DFT results

r2SCAN meta-GGA gives ScInN2 (space group P4/mmm) (remark: doubtful: it includes the strain energy of another functional's geometry) a ΔE_mix vs. Fm-3m ScN and Fm-3m InN of 59.81 meV per atom.